DFT results

- Heusler SnCo2Mn: HSE net moment 7.45 μB per formula unit
- GeBrCl in Pm, No. 6: optB86b-vdW magnetic moment per formula unit 0.00 μB
- Cr2As in Fm-3m, No. 225: LDA+U+SOC (remark: not the ground state) magnetic moment per formula unit 6.70 μB
- Zr2CBr2 in P-3m1: r2SCAN+D4 magnetic moment per formula unit 0.00 μB
- CaCd(CO3)2 in P-6: HSE magnetic moment 0.00 μB per formula unit
- GaNiFeMn in F-43m, No. 216: r²SCAN net magnetic moment 4.14 μB per formula unit
- C14 MgCo2 in P63/mmc: r²SCAN net moment per formula unit 3.2 μB
- Pt3VSe8 in P-3m1, No. 164: optB86b-vdW (remark: another spin order may be lower) total spin moment 1.64 μB/formula unit